Simulation summary

When EuNH in Pnma is calculated with r²SCAN, the energy above hull is 0.0 meV/atom, the cohesive energy is 3.96 eV/atom, the states at Fermi level is 0.29 per eV per atom, the unenhanced Sommerfeld coefficient is 2.07 mJ/(mol K²) and the density is 7.23 g/cm³. We ran PET-OMat, harmonic, at constant volume, on a structure that the potential relaxed and DFT didn't on tetragonal InSbO3 in P41, No. 76 and found that its harmonic heat capacity at 298 K by a learned potential is 103.0 J/(mol K). When monoclinic Mg5CdO6 in C2/m, No. 12 is calculated with r²SCAN, the vibrational entropy (50 K) is 5 J/(mol K), the vibrational entropy (100 K) is 30 J/(mol K), the vibrational entropy (200 K) is 115 J/(mol K), the vibrational entropy (298 K) is 198 J/(mol K), the vibrational entropy (600 K) is 379 J/(mol K) and the vibrational entropy (1000 K) is 526 J/(mol K). When tetragonal MgAs2 in I4122, No. 98 is calculated with r²SCAN, the lowest optical phonon at the zone centre (negative if imaginary) is 84.79 cm⁻¹, the mean linear thermal expansion coefficient at 300 K is 6.430 10⁻⁶/K, the mean Grüneisen parameter at 300 K is 0.514, the heat capacity at constant pressure at 300 K is 69.78 J/(mol K) and the entropy at 298.15 K is 98.82 J/(mol K).